Computed values

Y₃In₂Al (Cmmm) | r2SCAN meta-GGA | g(E_F) 0.42 per eV per atom
V₅In (Cmmm) | r2SCAN meta-GGA | g(E_F) 0.59 per eV per atom
Hf₈C₄N₃ (C2/m) | r2SCAN meta-GGA | g(E_F) 0.21 per eV per atom
Cu3Rh3S8 (R-3m) | r2SCAN meta-GGA | g(E_F) 0.88 per eV per atom
Y₈C₃OSe₄ (R3̄m) | r2SCAN meta-GGA | g(E_F) 0.25 per eV per atom
V₂Mn (Cmcm) | r2SCAN meta-GGA | g(E_F) 0.51 per eV per atom
Ag₂Ga₂Bi (I4/mmm) | r2SCAN meta-GGA | g(E_F) 0.39 per eV per atom
Pd₄Ag₄Au (I4/mmm) | r2SCAN meta-GGA | g(E_F) 0.34 per eV per atom
Sc₂ZrRu₃Si₃ (Amm2) | r2SCAN meta-GGA | g(E_F) 0.28 per eV per atom
CaAg₂Al₃ (P6/mmm) | r2SCAN meta-GGA | g(E_F) 0.25 per eV per atom
GdNi₂P₂ (I4/mmm) | r2SCAN meta-GGA | g(E_F) 0.31 per eV per atom
InTi₃N₂ (P6₃/mmc) | r2SCAN meta-GGA | g(E_F) 0.54 per eV per atom
Ta₂MnAl₃ (P6₃/mmc) | r2SCAN meta-GGA | g(E_F) 0.47 per eV per atom
Er2Al3Si2 (C2/m) | r2SCAN meta-GGA | g(E_F) 0.26 per eV per atom
YScAuIn (F4̄3m) | r2SCAN meta-GGA | g(E_F) 0.55 per eV per atom
Zr₄C₃ (C2/m) | r2SCAN meta-GGA | g(E_F) 0.26 per eV per atom